Computed values

With PBEsol, we obtain for Sn3S2Se [#164] a cell volume V (Z = 1) of 147.3 Å³ and a volume per atom of 24.54 Å³.
Calculations on SnSi3O8 [#12] with revTPSS yield a volume of the conventional unit cell of 213.8 Å³, a number of formula units Z of 2 and a volume per atom of 8.907 Å³.
With PBEsol, we obtain for potassium thiogallate [#33] a unit cell volume (16 atoms) of 405.6 Å³.
Calculations on AlGaInSb3 [#8] with SevenNet-0 (machine-learned potential) yield a volume of the conventional unit cell (Z = 2) of 386.6 Å³.
With PBEsol, we obtain for AlZn2PdPt2Ti3 [#38] a volume of the conventional unit cell (18 atoms) of 265.1 Å³.
Calculations on tungsten semicarbide [#60] with r²SCAN yield a cell volume V (Z = 4) of 149.3 Å³.
Calculations on scandium arsenate [#82] with r²SCAN yield a volume of the conventional unit cell of 270.2 Å³, a number of formula units Z of 2 and a volume per atom of 22.52 Å³.
Calculations on BaSr2Zr2PbO9 [P3m1] with HSE06 yield a unit cell volume of 219.1 Å³, a number of formula units Z of 1 and a volume per atom of 14.61 Å³.